Crystal, Symmetry, Theory, Result
Sr6CaMg2, "C2/m, no. 12", r2SCAN meta-GGA, energy of cohesion 1.79 eV/atom; ρ 2.44 g/cm^3
CeNpPSe, "R3m, no. 160", r2SCAN meta-GGA, energy of cohesion 5.40 eV/atom; ρ 7.85 g/cm^3; ΔH_f (incl. SOC) -1.839 eV/atom
KCeGeS4, "P21, no. 4", r²SCAN+rVV10, energy of cohesion 4.57 eV/atom; ρ 3.48 g/cm^3
TaCd8Zn7Si16P32, "I-4, no. 82", r2SCAN meta-GGA, energy of cohesion 3.57 eV/atom
cubic CaGeO3 perovskite, Pm-3m, AFQMC, energy of cohesion 5.291 eV/atom